{"formula": "CaYSi₂", "sg": "Cmcm, orthorhombic", "xc": "r²SCAN", "energy above the hull (EAH) [meV per atom]": 35, "atomisation energy per atom [eV per atom]": 4.60, "N(EF) [per eV per atom]": 0.22, "bare Sommerfeld coefficient [mJ/(mol K²)]": 2.04, "calculated density [g cm⁻³]": 3.33}
{"formula": "C₁₄H₁₀O₆U", "sg": "C2/m, monoclinic", "xc": "r2SCAN+rVV10", "phonon contribution to the entropy (T = 50 K) [J/(mol K)]": 53, "phonon contribution to the entropy (T = 100 K) [J/(mol K)]": 127, "phonon contribution to the entropy (T = 200 K) [J/(mol K)]": 257, "phonon contribution to the entropy (T = 298 K) [J/(mol K)]": 366, "phonon contribution to the entropy (T = 600 K) [J/(mol K)]": 651, "phonon contribution to the entropy (T = 1000 K) [J/(mol K)]": 942}
{"formula": "ordered In₁.₇₅Ga₀.₂₅O₃", "sg": "C2/c, monoclinic", "xc": "r²SCAN", "molar heat capacity at constant volume at 50 K [J/(mol K)]": 14.0, "molar heat capacity at constant volume at 100 K [J/(mol K)]": 40.0, "molar heat capacity at constant volume at 200 K [J/(mol K)]": 79.0, "molar heat capacity at constant volume at 298 K [J/(mol K)]": 98.5, "molar heat capacity at constant volume at 600 K [J/(mol K)]": 117.0, "molar heat capacity at constant volume at 1000 K [J/(mol K)]": 122.0}
{"formula": "La₃In₂Al₄", "sg": "C2/m, monoclinic", "xc": "r²SCAN", "energy above the hull (EAH) [meV per atom]": 20, "atomisation energy per atom [eV per atom]": 4.00, "N(EF) [per eV per atom]": 0.50, "bare Sommerfeld coefficient [mJ/(mol K²)]": 10.53, "calculated density [g cm⁻³]": 5.16}
{"formula": "A15 Nb3Si", "sg": "Pm-3n", "xc": "r²SCAN", "phonon contribution to the entropy (T = 50 K) [J/(mol K)]": 9.6, "phonon contribution to the entropy (T = 100 K) [J/(mol K)]": 39.2, "phonon contribution to the entropy (T = 200 K) [J/(mol K)]": 91.2, "phonon contribution to the entropy (T = 298 K) [J/(mol K)]": 127.6, "phonon contribution to the entropy (T = 600 K) [J/(mol K)]": 194.8, "phonon contribution to the entropy (T = 1000 K) [J/(mol K)]": 245.2}
{"formula": "YRu4Sn6", "sg": "I-42m", "xc": "PBEsol+DMFT", "electronic specific heat coefficient [mJ/(mol K²)]": 18.64}
{"formula": "YFeSi", "sg": "P4/nmm, tetragonal", "xc": "PBEsol+DMFT", "electronic specific heat coefficient [mJ/(mol K²)]": 7.671}
{"formula": "Ca2Cu", "sg": "Pnma", "xc": "r2SCAN+rVV10", "molar heat capacity at constant volume at 50 K [J/(mol K)]": 29.1, "molar heat capacity at constant volume at 100 K [J/(mol K)]": 56.1, "molar heat capacity at constant volume at 200 K [J/(mol K)]": 69.3, "molar heat capacity at constant volume at 298 K [J/(mol K)]": 72.3, "molar heat capacity at constant volume at 600 K [J/(mol K)]": 74.1, "molar heat capacity at constant volume at 1000 K [J/(mol K)]": 74.7}